Calculated properties

DFT (PBEsol) gives a neutral carbon interstitial defect (C_i) in Au3 Nb13 [Pmmm, orthorhombic] (32-atom cell) a displacement d_max of the most displaced host atom of 0.382 angstrom.